IrCoRhAl4 (Amm2) by r2SCAN → longest Al–X distance (X = first-shell neighbor) 3.075 Å
Y6AlGaSe4 (C2/m), +1.5% biaxial strain in the (001) plane by r2SCAN → longest Al–X distance (X = first-shell neighbor) 2.979 Å, strain perpendicular to the (001) plane -1.404 %
Sr2Au4ZnAgAl4 (C2/m), at 0.5 GPa by r2SCAN → longest Al–X distance (X = first-shell neighbor) 2.844 Å, change in cell volume -0.684 %